First-principles data

VMnPd3 intermetallic [C2/c] by r2SCAN -> V–Pd nearest-neighbor distance 2.68 angstrom, Mn–Pd nearest-neighbor distance 2.69 angstrom
amorphous Sb39As22Te39 by r2SCAN+rVV10 (remark: a learned potential made the glass; its conductivities tend to be high) -> 300 K min. thermal conductivity (Cahill-Pohl) 0.26 W m⁻¹ K⁻¹, high-temperature minimum thermal conductivity (Cahill model) 0.27 W m⁻¹ K⁻¹, compressional wave velocity 2.35 km s⁻¹, transverse speed of sound 1.26 km s⁻¹